Calculated properties

1. trigonal NaMn₂InS₄ (space group P3̄m1): r2SCAN meta-GGA unit cell volume (8 atoms) 169.7 Å³
2. tetragonal TiCuAl (space group I4mm): DFT (PBE) unit cell volume (Z = 2) 88.04 Å³
3. monoclinic HfWN (space group Cm): PET-MAD-S 1.6 (machine-learned potential) unit cell volume (Z = 6) 241.5 Å³
4. TiSi2 (space group P21/m): PET-OMat-S (machine-learned potential) unit cell volume (Z = 2) 86.37 Å³